DFT results

Ba2SnSe3F2 (Pnma) by r2SCAN+rVV10 -> unit-cell volume 809.9 Å³, number of atoms in the cell 32, volume per atom 25.31 Å³
orthorhombic Na2SnTe3 (Cmc2_1) by r²SCAN -> unit cell volume (24 atoms) 943.1 Å³
Ta2S5 (I4/mmm) by PBE -> cell volume 481.3 Å³, number of atoms in the cell 14, volume per atom 34.38 Å³
monoclinic Zn2Bi2O7 (C2/m) by PET-OMAD-S (machine-learned potential) -> unit cell volume 320.1 Å³, number of atoms in the cell 22, volume per atom 14.55 Å³
AgAu3Al4O8 (R-3m) by HSE06 -> cell volume V (hexagonal axes, 48 atoms) 532.7 Å³
orthorhombic HgPb3S2Se2 (Pmm2) by r²SCAN -> unit cell volume (8 atoms) 221.6 Å³, volume per atom 27.70 Å³
orthorhombic TiO2 (Pna2_1) by rigid-ion Morse (force field) -> unit cell volume (Z = 4) 279.3 Å³
tetragonal Tl2GaGe2Si2BO12 (I-4) by r²SCAN -> volume of the conventional unit cell (160 atoms) 2314 Å³
monoclinic IrAsS3 (Cc) by r2SCAN+rVV10 -> volume of the unit cell (Z = 8) 798.0 Å³, volume per atom 19.95 Å³
tetragonal TiIn2C (P4/nmm) by r²SCAN -> volume of the conventional unit cell 146.6 Å³, number of formula units Z 2
(S12)(CO2) (C2/m) by HSE06+D3 -> unit cell volume 714.9 Å³, number of formula units Z 2
rhombohedral AuScO2 (R-3m) by HSE06 -> cell volume V (hexagonal axes) 165.8 Å³, number of atoms in the cell 12